compound	symmetry	functional	remark	net moment m per formula unit [μ_B]
Pd2Pt3Ni2	I4mm	r2SCAN	another spin order may be lower	3.2